Computed values

| Formula | Space group | Functional | Result |
|---|---|---|---|
| Ti10Si6C | P-31m | PET-OMat-S (machine-learned potential) | unit cell volume 247.5 Å³; number of formula units Z 1 |
| Ba2SbSnP | P21/m | PBEsol | cell volume V (10 atoms) 364.6 Å³; volume per atom 36.46 Å³ |
| LaYTa2O8 | P2 | PBEsol | volume of the conventional unit cell (12 atoms) 154.2 Å³ |
| FeCu4S5 | I-4 | MACE-MPA-0 (machine-learned potential) | unit cell volume (20 atoms) 357.4 Å³ |
| Mg4HgIn | Pmmm | r2SCAN | volume of the unit cell (6 atoms) 130.3 Å³ |
| Ga2AlNP2 | Imm2 | PW91 | cell volume (Z = 2) 205.4 Å³; volume per atom 17.12 Å³ |
| ReTe2 (rhenium ditelluride) | P63/mmc | r2SCAN+rVV10 | unit cell volume (Z = 2) 157.9 Å³ |
| CrMoN2 | P3m1 | PET-OMat-S (machine-learned potential) | volume of the conventional unit cell 44.63 Å³; number of atoms in the cell 4 |
| Y6OsCdZn | Immm | r2SCAN | conventional cell volume (36 atoms) 972.0 Å³ |
| Ta4Mo | R-3m | LDA | cell volume V (hexagonal axes) 250.4 Å³; number of atoms in the cell 15 |
| Lu5Ge3 | P63/mcm | PBEsol | unit-cell volume (Z = 2) 354.2 Å³; volume per atom 22.14 Å³ |
| NdCu3Al2 | Cmmm | r2SCAN | unit cell volume 195.6 Å³; number of atoms in the cell 12 |
| LaScAl2O6 | Imm2 | MACE-MPA-0 (machine-learned potential) | cell volume 210.9 Å³; number of formula units Z 2; volume per atom 10.54 Å³ |
| Na9W3SbS16 | P-4 | r2SCAN | unit-cell volume 750.5 Å³; number of formula units Z 1; volume per atom 25.88 Å³ |
| Al2PAs | R3m | r2SCAN+D3(BJ) | conventional cell volume (hexagonal axes) 256.3 Å³; number of formula units Z 3 |
| CsH2N | P21/m | AM05 | unit cell volume (8 atoms) 152.2 Å³ |
| InGaAl4P6 | P3m1 | PET-MAD-S 1.6 (machine-learned potential) | cell volume V (Z = 1) 256.1 Å³; volume per atom 21.34 Å³ |
| rutile tin(IV) oxide | P42/mnm | LDA | unit cell volume (Z = 2) 70.33 Å³; volume per atom 11.72 Å³ |
| rock-salt barium monosulfide | Fm-3m | LDA | volume of the conventional unit cell (8 atoms) 247.2 Å³ |
| C15 LaIr2 | - | PET-OMAD-S (machine-learned potential) | unit-cell volume (24 atoms) 449.3 Å³ |
| LiCuSbO4 | Imma | r2SCAN | volume of the unit cell 318.9 Å³; number of atoms in the cell 28 |
| GeSi7 | Pm | PET-OMat-S (machine-learned potential) | cell volume V 166.1 Å³; number of formula units Z 1 |
| Ag3BiTe4 | R3m | r2SCAN+rVV10 | volume of the unit cell (hexagonal axes, 24 atoms) 745.0 Å³ |
| Hf2SnGeSi2N8 | Pm | PBEsol | unit-cell volume 190.1 Å³; number of atoms in the cell 14; volume per atom 13.58 Å³ |
| α-cristobalite beryllium difluoride | - | r2SCAN | conventional cell volume (12 atoms) 140.0 Å³ |
| double perovskite La2NiIrO6 | - | r2SCAN+U | unit cell volume 248.8 Å³; number of atoms in the cell 20; volume per atom 12.44 Å³ |
| La2Pd2Pb | P4/mbm | PBEsol | unit cell volume (Z = 2) 243.2 Å³ |
| ScZnInO4 | R3m | PBEsol | unit-cell volume (hexagonal axes) 262.7 Å³; number of formula units Z 3 |
| CaCu4P2 | P42/mnm | PBEsol | unit cell volume (Z = 2) 193.0 Å³ |
| Sc4Zr2Pd5Pt | C2/m | PET-OMat-S (machine-learned potential) | conventional cell volume (Z = 2) 458.7 Å³ |
| Sn7Se5Te2 | R-3m | PBEsol | cell volume (hexagonal axes, Z = 3) 1160 Å³; volume per atom 27.61 Å³ |
| C4H12AgN2O6 | C2/c | rVV10 | volume of the unit cell (100 atoms) 860.6 Å³ |